Computed values

Sr2CuGe3 in Fmmm was studied in r2SCAN, where its hull distance equals 0.0 meV per atom, its cohesive energy equals 3.80 eV per atom, its DOS at EF equals 0.13 per eV per atom, its bare Sommerfeld coefficient equals 1.86 mJ/(mol K²) and its density equals 5.29 g cm⁻³.
TiVB4 in P6/mmm was studied in r2SCAN, where its hull distance equals 4 meV per atom, its cohesive energy equals 6.63 eV per atom, its DOS at EF equals 0.31 per eV per atom, its bare Sommerfeld coefficient equals 4.38 mJ/(mol K²) and its density equals 4.84 g cm⁻³.
Within r2SCAN, V8W3Al in R3m is found to have a hull distance of 99 meV per atom, a cohesive energy of 5.44 eV per atom, a DOS at EF of 0.93 per eV per atom, a bare Sommerfeld coefficient of 26.4 mJ/(mol K²), a density of 9.75 g cm⁻³ and a formation enthalpy with spin-orbit coupling of -0.030 eV per atom.
Within r2SCAN, LaAuZn2Ge in Imm2 is found to have a hull distance of 39 meV per atom, a cohesive energy of 3.45 eV per atom, a DOS at EF of 0.33 per eV per atom, a bare Sommerfeld coefficient of 3.90 mJ/(mol K²), a density of 8.98 g cm⁻³ and a formation enthalpy with spin-orbit coupling of -0.621 eV per atom.
Within r2SCAN, Ca2MnPd7P3 in I-4m2 is found to have a hull distance of 0.0 meV per atom, a cohesive energy of 4.40 eV per atom, a DOS at EF of 0.33 per eV per atom, a bare Sommerfeld coefficient of 10.1 mJ/(mol K²) and a density of 7.39 g cm⁻³.
Within r2SCAN, Sr2Pd3Sn5 in Ibam is found to have a hull distance of 0.0 meV per atom, a cohesive energy of 3.90 eV per atom, a DOS at EF of 0.34 per eV per atom, a bare Sommerfeld coefficient of 8.1 mJ/(mol K²), a density of 7.47 g cm⁻³ and a formation enthalpy with spin-orbit coupling of -0.680 eV per atom.
PtAg3Au4 in Immm was studied in r2SCAN, where its hull distance equals 60 meV per atom, its cohesive energy equals 3.51 eV per atom, its DOS at EF equals 0.26 per eV per atom, its bare Sommerfeld coefficient equals 4.80 mJ/(mol K²), its density equals 15.7 g cm⁻³ and its formation enthalpy with spin-orbit coupling equals -0.006 eV per atom.
Ni14CuIn in Amm2 was studied in r2SCAN, where its hull distance equals 80 meV per atom, its cohesive energy equals 4.41 eV per atom, its DOS at EF equals 1.10 per eV per atom, its bare Sommerfeld coefficient equals 41.6 mJ/(mol K²) and its density equals 9.31 g cm⁻³.
Within r2SCAN, La2Cr2Si2N in C2/m is found to have a hull distance of 34 meV per atom, a cohesive energy of 4.92 eV per atom, a DOS at EF of 0.20 per eV per atom, a bare Sommerfeld coefficient of 3.36 mJ/(mol K²) and a density of 5.76 g cm⁻³.
Within r2SCAN, CrU2Se6 in P21/c is found to have a hull distance of 44 meV per atom, a cohesive energy of 4.54 eV per atom, a DOS at EF of 0.42 per eV per atom, a bare Sommerfeld coefficient of 9.00 mJ/(mol K²), a density of 7.85 g cm⁻³ and a formation enthalpy with spin-orbit coupling of -1.260 eV per atom.
CrNi5Cu2 in I4/mmm was studied in r2SCAN, where its hull distance equals 38 meV per atom, its cohesive energy equals 4.28 eV per atom, its DOS at EF equals 0.68 per eV per atom, its bare Sommerfeld coefficient equals 12.88 mJ/(mol K²) and its density equals 8.96 g cm⁻³.
Within r2SCAN, LaCuAlGe2 in I-4m2 is found to have a hull distance of 54 meV per atom, a cohesive energy of 4.37 eV per atom, a DOS at EF of 0.39 per eV per atom, a bare Sommerfeld coefficient of 4.65 mJ/(mol K²) and a density of 6.43 g cm⁻³.
Rh4PdPt5 in P4/mmm was studied in r2SCAN, where its hull distance equals 3 meV per atom, its cohesive energy equals 5.45 eV per atom, its DOS at EF equals 1.28 per eV per atom, its bare Sommerfeld coefficient equals 30.2 mJ/(mol K²), its density equals 16.88 g cm⁻³ and its formation enthalpy with spin-orbit coupling equals -0.036 eV per atom.
Within r2SCAN, Ca2Pt2Ga in Immm is found to have a hull distance of 25 meV per atom, a cohesive energy of 4.70 eV per atom, a DOS at EF of 0.40 per eV per atom, a bare Sommerfeld coefficient of 4.65 mJ/(mol K²), a density of 8.49 g cm⁻³ and a formation enthalpy with spin-orbit coupling of -1.003 eV per atom.
CaAgIn4 in Cmcm was studied in r2SCAN, where its hull distance equals 16 meV per atom, its cohesive energy equals 2.74 eV per atom, its DOS at EF equals 0.29 per eV per atom, its bare Sommerfeld coefficient equals 4.08 mJ/(mol K²) and its density equals 6.79 g cm⁻³.
Within r2SCAN, ScRh4Ge2 in Pnma is found to have a hull distance of 0.0 meV per atom, a cohesive energy of 5.58 eV per atom, a DOS at EF of 0.40 per eV per atom, a bare Sommerfeld coefficient of 6.65 mJ/(mol K²) and a density of 9.63 g cm⁻³.